We ran r2SCAN + SOC on mobile electrons in nadorite (PbSbO2Cl) and found that its max. power factor/τ (Seebeck magnitude ≥ 100 μV/K, T = 900 K) is 13 ×10¹⁰ W/(m K² s). When monoclinic C7H5I2O2Re in #12 is calculated with r2SCAN+rVV10 shifted to the HSE06 gap, the n(0) is 2.02, the high-frequency dielectric constant ε_∞ is 4.09, the refractive index at a wavelength of 589 nm is 2.11, the optical anisotropy Δn in the long-wavelength limit is 0.142, the birefringence at a wavelength of 589 nm is 0.198 and the reciprocal dispersive power is 14. When orthorhombic Al2TeO6 in #62 is calculated with r2SCAN, the volume is 9.8 Å³/atom. When trigonal Tl4As2O7 in #164 is calculated with r2SCAN, the E above hull is 16 meV atom⁻¹, the E_coh is 3.81 eV/atom, the ρ is 7.63 g cm⁻³ and the formation enthalpy with spin-orbit coupling is -1.144 eV/atom. When a dilute Zn solute in beta-MoB2 in R-3m is calculated with r2SCAN (remark: it replaces Mo), the enthalpy of dissolution per solute atom at saturation is 1.37 eV and the volume change is 0.6 Å³ per solute atom. When LaZn2Sb2 in Cmcm is calculated with r2SCAN, the EFG V_zz (La) is 4.79 ×10²¹ V/m², the asymmetry parameter of the electric field gradient at La is 0.01, the absolute value of the nuclear quadrupole coupling constant of lanthanum is 23.8 MHz and the highest ν_NQR(La) is 5.11 MHz. We ran r2SCAN on monoclinic Rh6Ir2Zn in #12 and found that its average Rh Bader charge is -0.02 e, its average Ir Bader charge is -0.23 e and its average Zn Bader charge is 0.56 e. We ran r2SCAN on orthorhombic Ba2Au5Zn3 in #72 and found that its ΔE_f is -0.57 eV/atom. When cubic UCu4Ag in #216 is calculated with r2SCAN, the EFG V_zz (Cu) is -4.69 ×10²¹ V/m², the asymmetry parameter of the electric field gradient at Cu is 0.05, the absolute value of the nuclear quadrupole coupling constant of copper is 25.0 MHz, the highest ν_NQR(Cu) is 12.5 MHz, the EFG V_zz (Ag) is 0.23 ×10²¹ V/m² and the asymmetry parameter of the electric field gradient at Ag is 0.63. In experiments on Sr3V2O8 (R-3m), the optical gap is 3.85 eV (rhombohedral, fundamental absorption boundary, optical absorption). We ran B1WC on palmierite-type Sr3V2O8 and found that its theoretical direct gap E_g,dir is 5.385 eV. We ran r2SCAN on a neutral missing N atom in triclinic CdHgC4N4S4 in #1 (28 atoms/cell) and found that its mean outward relaxation of the nearest neighbours around the defect is -0.750 angstrom and its largest host-atom relaxation distance is 0.852 angstrom. We ran r2SCAN+rVV10 on monoclinic NbNi2Te3 in #11 and found that its ρλ along the worst axis is 155 ×10⁻¹⁶ Ω m². When tetragonal Ti2TaNi2Al5 in #127 is calculated with r2SCAN, the EFG V_zz (Ti) is 3.67 ×10²¹ V/m², the asymmetry parameter of the electric field gradient at Ti is 0.76, the absolute value of the nuclear quadrupole coupling constant of titanium is 21.9 MHz, the highest ν_NQR(Ti) is 4.40 MHz, the EFG V_zz (Ta) is 5.25 ×10²¹ V/m² and the asymmetry parameter of the electric field gradient at Ta is 0.00. When electrons in Sr2LaNbO6 in P21/c is calculated with HSE06 + SOC, the thermoelectric power (TEP) at 600 K with doping of 1e+18 per cubic centimetre is -642 μV K⁻¹, the thermoelectric power (TEP) at 600 K with doping of 1e+19 per cubic centimetre is -446 μV K⁻¹, the thermoelectric power (TEP) at 600 K with doping of 1e+20 per cubic centimetre is -267 μV K⁻¹ and the thermoelectric power (TEP) at 600 K with doping of 1e+21 per cubic centimetre is -138 μV K⁻¹. We ran r2SCAN on trigonal Ga2ReN3 in #143 and found that its ρ is 9.07 g cm⁻³, its energy relative to competing phases is 106 meV atom⁻¹, its E_coh is 4.95 eV/atom and its density of states at the Fermi energy is 0.15 per eV per atom. We ran r2SCAN on tetragonal AgZnVO4 in #82 and found that its energy separation between the two highest valence bands is 0.18 eV. We ran r2SCAN on tetragonal MgHfCu2 in #123 and found that its d ln M/d ln V is -0.68 and its bulk modulus is 90.0 GPa. When BaLaPd4In2 in P-6m2 is calculated with r2SCAN, the real part of the dielectric constant at a wavelength of 633 nm is -1.6 and the imaginary permittivity ε″ at 633 nm is 7.7. We ran r2SCAN on orthorhombic CuCo3Sn2S8 in #44 (calculated at 300 K) and found that its median MFP of heat-carrying phonons is 120 nm, its median speed of heat-carrying phonons is 3.0 km/s and its median heat-carrier lifetime is 36 ps. We ran HSE06 + SOC on mobile electrons in monoclinic InAlS2 in #15 and found that its thermoelectric power (TEP) at 600 K with doping of 1e+18 per cubic centimetre is -424 μV K⁻¹, its thermoelectric power (TEP) at 600 K with doping of 1e+19 per cubic centimetre is -233 μV K⁻¹ and its thermoelectric power (TEP) at 600 K with doping of 1e+20 per cubic centimetre is -87 μV K⁻¹. When Li substituting for Ag (site 1 of 2) in Pt5Ag3 in C2/m (1 in 9) is calculated with r2SCAN+SOC, the average DOS within approximately ±0.4 eV of the Fermi level is 0.790 states/eV per atom. We ran r2SCAN on tetragonal InGaS2 in #140 (calculated at 300 K) and found that its cubic force at classical thermal amplitudes (% of harmonic) is 18, its four-phonon scattering as a percentage of all scattering of heat-carrying phonons is 29 and its wave-like tunneling share of κ_L in percent is 8. We ran r2SCAN+rVV10 on monoclinic C10H10K2O8S2 in #14 and found that its 3p-projected electron count per K site in the occupied bands is 6.0, its K 3p-band center vs. VBM (occupied states) is -11.70 eV, its 1s-projected electron count per H site in the occupied bands is 0.6, its H 1s-band center vs. VBM (occupied states) is -6.13 eV, its 2p-projected electron count per C site in the occupied bands is 2.9 and its C 2p-band center vs. VBM (occupied states) is -4.65 eV. When monoclinic C6Cl4S4 in #14 is calculated with mBEEF, the electron effective mass is 1.56 m₀. We ran HSE06 on cubic Ba2MnUO6 in #225 and found that its high-frequency dielectric constant ε_∞ is 4.43, its refractive index n is 2.10, its birefringence Δn is 0.000, its sub-gap reflectivity R is 0.127 and its α_e is 19.4 Å³ per formula unit. When monoclinic Sn(SeO3)2 (011) in #14 (terminated by O over Se and O, from the bulk band edges) is calculated with r2SCAN, the surface electron affinity is 4.18 eV. We ran r2SCAN+D3(BJ)-ATM on a neutral Na interstitial in trigonal Na2MoF6 in #162 (27 atoms/cell) and found that its total spin moment per cell is 7 μB and its largest local magnetic moment (spin contribution) is 1.491 μB. We ran r2SCAN on tetragonal YZr4N4 (001) in #87 (6.8 Å thick) and found that its nearest-neighbor distance averaged over all atoms is 2.222 angstrom, its extent of the slab's atomic coordinates along the surface normal is 5.007 angstrom and its minimum interatomic distance is 2.148 angstrom. When a C-on-N substitution neighboring a Sc-on-Al substitution in AlN is calculated with HSE06, the metastable transition level ε(3+/2+) measured from the VBM is 0.60 eV, the metastable transition level ε(3+/2+) measured down from the CBM is 5.00 eV, the metastable transition level ε(2+/+) measured from the VBM is 0.39 eV, the metastable transition level ε(2+/+) measured down from the CBM is 5.21 eV, the metastable transition level ε(+/0) measured from the VBM is 0.50 eV and the metastable transition level ε(+/0) measured down from the CBM is 5.10 eV. When tetragonal CdSb2 in #98 is calculated with HSE06, the theoretical smallest direct gap is 0.75 eV, the theoretical energy gap including spin-orbit interaction is 0.33 eV and the theoretical direct band gap with SOC is 0.62 eV. When rhombohedral Rb2NpTa3O12 in #166 is calculated with r2SCAN shifted to the HSE06 gap, the theoretical onset energy in excess of the band gap E_g is 0.84 eV, the direct optical absorption onset E_onset at 10 μm⁻¹ is 3.83 eV, the α_dir(589 nm) is 0.00 per μm and the theoretical maximum power conversion efficiency of a 0.5 μm thick solar cell from direct absorption is 1.9 %. When positive charge carriers (holes) in trigonal Bi4As2S3 in #164 is calculated with HSE06 + SOC, the thermoelectric power (TEP) at 600 K with doping of 1e+18 per cubic centimetre is 68 μV K⁻¹, the thermoelectric power (TEP) at 600 K with doping of 1e+19 per cubic centimetre is 120 μV K⁻¹ and the thermoelectric power (TEP) at 600 K with doping of 1e+20 per cubic centimetre is 173 μV K⁻¹.